Within r²SCAN+rVV10, triclinic C24H16Cl2Cu2N2O2 (space group P-1) is found to have a volume of the conventional unit cell of 477.1 Å³, a number of formula units Z of 1 and a volume per atom of 9.940 Å³.
orthorhombic N5Sr2W2 (space group Ima2) was studied in HSE06, where its volume of the conventional unit cell (Z = 4) equals 522.4 Å³ and its volume per atom equals 14.51 Å³.